triclinic Al3 Be1 N5 Si1 (space group P1); r2SCAN meta-GGA; unit-cell volume (20 atoms) 191.4 Å³
monoclinic Ba3 Ir1 O6 (space group C2/m); r2SCAN meta-GGA; unit-cell volume 336.4 Å³; number of atoms in the cell 20; volume per atom 16.82 Å³
tetragonal Hf4 Si4 Ta1 Ti1 (space group P4/m); HSE03; conventional cell volume (10 atoms) 171.6 Å³
orthorhombic Mg1 Mn1 Pt2 (space group Pmmm); r2SCAN meta-GGA; conventional cell volume (4 atoms) 60.67 Å³
monoclinic Al1 Ga1 Hg2 (space group C2/m); rMS-RPBEl; unit cell volume (8 atoms) 164.3 Å³
trigonal Ba1 O6 Te1 Zr1 (space group P-31c); r²SCAN+rVV10; cell volume (Z = 2) 287.6 Å³; volume per atom 15.98 Å³
MgMn2GeO6 (space group R3); DFT (PBEsol) (remark: not the ground state); cell volume (hexagonal axes) 298.2 Å³; number of atoms in the cell 30; volume per atom 9.939 Å³
triclinic C5H16NO5P (space group P-1); r²SCAN+rVV10; unit cell volume (Z = 2) 441.8 Å³; volume per atom 7.890 Å³
Ni2VAl (space group P4/mmm); r2SCAN meta-GGA; unit cell volume 47.84 Å³; number of atoms in the cell 4
trigonal I2 Mg2 Se1 (space group P-3m1); HSE06+D3; unit cell volume 142.6 Å³; number of formula units Z 1
monoclinic Ge1 O4 Si1 (space group P2_1/c); PBE+D3(BJ)-ATM; unit cell volume (12 atoms) 97.47 Å³
rhombohedral Co3 Ge1 Mo1 Si3 (space group R3); DFT (PBE); unit cell volume (hexagonal axes, 24 atoms) 298.9 Å³; volume per atom 12.45 Å³
tetragonal K4 O5 W1 (space group I4); PET-OMat-S (machine-learned potential); unit cell volume 375.1 Å³; number of formula units Z 2
monoclinic Al1 In1 S2 Te2 Zn1 (space group C2); PET-MAD-S 1.6 (machine-learned potential); volume of the conventional unit cell 387.7 Å³; number of atoms in the cell 14
Mg3Hg (space group P63/mmc); r2SCAN meta-GGA; unit cell volume 165.3 Å³; number of formula units Z 2; volume per atom 20.66 Å³
rhombohedral Mn1 Sb2 Te4 (space group R-3m); DFT (PBE); unit-cell volume (hexagonal axes) 665.3 Å³; number of formula units Z 3
tetragonal Cs1 I1 O4 (space group I4_1/amd); r2SCAN meta-GGA; unit-cell volume 598.8 Å³; number of formula units Z 4
LaB2C2 (space group P4/mbm); SCAN; unit-cell volume (Z = 2) 115.4 Å³
SrFeGe2 (space group P21/m); r2SCAN meta-GGA; cell volume 167.3 Å³; number of formula units Z 2
orthorhombic Al1 As3 In3 Sb1 (space group Amm2); r²SCAN+rVV10; unit-cell volume (16 atoms) 452.4 Å³
hexagonal Al3 C1 Zr5 (space group P6_3/mcm); r2SCAN meta-GGA; unit cell volume (Z = 2) 337.3 Å³
NaCl-type SnS; LDA+SOC; unit cell volume 184.8 Å³; number of formula units Z 4
tetragonal Ni3 Pt4 Ru1 (space group I4/mmm); MACE-MPA-0 (machine-learned potential); cell volume V 220.4 Å³; number of atoms in the cell 16
triclinic CrHP2O7·7H2O (space group P-1); r²SCAN+U+rVV10; unit cell volume 544.6 Å³; number of atoms in the cell 64
ScCuBe4 (space group Cmmm); DFT (PBEsol); cell volume 129.2 Å³; number of atoms in the cell 12
rhombohedral C2 Hf1 Ti1 (space group R-3m); r2SCAN meta-GGA; unit cell volume (hexagonal axes) 136.0 Å³; number of formula units Z 3
trigonal C2 Cr1 N2 Ti3 (space group P3m1); DFT (PBEsol); conventional cell volume (Z = 1) 75.76 Å³; volume per atom 9.469 Å³
C4H10N4O2 (space group P-1); HSE06+D3; conventional cell volume (40 atoms) 332.3 Å³; volume per atom 8.306 Å³
body-centered cubic Pd; GFN1-xTB (tight binding); unit cell volume (2 atoms) 31.57 Å³
monoclinic Mg1 Mn3 O8 Zn4 (space group Cm); PBE+U; unit cell volume (Z = 2) 415.0 Å³
orthorhombic Ag1 Au2 Cu1 In4 Te8 (space group Amm2); PET-OMAD-S+D3(BJ) (machine-learned potential); cell volume (32 atoms) 987.4 Å³; volume per atom 30.86 Å³
CaLaGa4 (space group F-43m); HSE06 hybrid DFT; unit-cell volume (Z = 4) 513.3 Å³